Simulation summary

Formula, Symmetry, System, Method, Remark, Result
CaLa2SnN, "P2/m, #10", "N-site S (S_N), 1 in 6", DFT (LDA), -, density of states within about 0.4 eV of the Fermi level 0.582 states/eV per atom
Mg4Pd2GaAl, "P-6m2, #187", "Pd-site In (In_Pd) (next to 3 Al and 8 Mg), 1 in 8", DFT-PBEsol, doubtful, density of states within about 0.4 eV of the Fermi level 0.252 states/eV per atom
Pd2AuSn2, "C2/m, #12", -, r²SCAN+SOC, -, density of states within about 0.4 eV of the Fermi level 0.299 states/eV per atom
Ti7MoC4, "R3m, #160", -, DFT-HSE06, -, density of states within about 0.4 eV of the Fermi level 0.447 states/eV per atom
Mg3Pd4In2, "P-3m1, #164", -, HSE12s, -, density of states within about 0.4 eV of the Fermi level 0.309 states/eV per atom
Hf2TaS4Se2, P-3m1, "P substituting for S (site 2 of 2), 1 in 16", DFT (LDA), -, density of states within about 0.4 eV of the Fermi level 0.284 states/eV per atom
ZrTaCo2Ni2, Imm2, -, PBEsol+SOC, "doubtful: the average over energy may be far from the value at the Fermi level itself, and can even change the other way", density of states within about 0.4 eV of the Fermi level 1.199 states/eV per atom
MnFe4Co2Pd, "P4_2/mmc, #131", -, DFT-r2SCAN, -, density of states within about 0.4 eV of the Fermi level 0.655 states/eV per atom; spin polarisation near the Fermi level -58.22 %; largest spin moment on one atom 3.384 μB; energy relative to the I4/mmm order -8.880 meV/atom